First-principles data

According to r²SCAN, Nb4AgGaC2 (P-6m2) has a shear modulus of elasticity of 78.7 GPa, a Young modulus of 206 GPa, a ν of 0.31, a theoretical density of 8.02 g/cc, a bulk modulus of 176 GPa and a universal elastic anisotropy index of 0.17. According to r²SCAN, NiAu5Ga4 (#12) has a N(E_F) of 0.35 per eV per atom. At the HSE level, α-stannous sulfide (#62) shows an assured electron DOS mass m_de calculated with the HSE06 hybrid functional of 0.42 mₑ, a minimum vertical separation between the two lowest conduction bands near the CBM (HSE06, up to 5 eV) of 0.79 eV and a HSE06 limited electron DOS mass of 0.42 mₑ. At the r2SCAN + spin-orbit coupling level, hole carriers in Sr2CaUO6 (#14) shows a Seebeck coefficient at room temperature and a carrier concentration of 1e+18 cm⁻³ of 688 μV K⁻¹, a Seebeck coefficient at room temperature and a carrier concentration of 1e+19 cm⁻³ of 490 μV K⁻¹, a Seebeck coefficient at room temperature and a carrier concentration of 1e+20 cm⁻³ of 296 μV K⁻¹ and a Seebeck coefficient at room temperature and a carrier concentration of 1e+21 cm⁻³ of 122 μV K⁻¹. At the r2SCAN+U shifted to the HSE06 gap level, K3CuNi2F9 (#12) shows a direct absorption edge (α = 1 μm⁻¹) of 4.91 eV, a computed onset energy in excess of the band gap E_g of 0.60 eV, a direct absorption edge (α = 10 μm⁻¹) of 6.02 eV, an α_direct at λ = 589 nm of 0.00 per μm and an ideal solar cell efficiency η (thickness L = 0.5 μm, direct absorption) of 0.0 %. According to r2SCAN with HSE06 band edges, a missing barium atom in Ba2TiSnO6 (#225) (growth conditions most conducive to defect formation) has a formation energy ΔE_f with the Fermi level at the center of the bandgap of 1.26 eV. At the r²SCAN level, Mn2V3O8 (#12) shows a maximum local magnetic moment of 4.03 Bohr magnetons, a spontaneous magnetization of 0.00 T and a lowest energy among non-FM spin configurations, referenced to FM of -5 meV per magnetic atom. At the r²SCAN level, strontium magnesium tetrafluoride (SrMgF4) (#36) shows a density-of-states mass of conduction electrons of 0.57 mₑ, a N_c at room temperature of 1.1e+19 cm⁻³, an energy of the next conduction band above the lowest one of 1.98 eV, a m_h* of 7.6 mₑ, a valence-band density-of-states effective mass of 16 mₑ and an effective density of states for holes at room temperature of 1.6e+21 cm⁻³.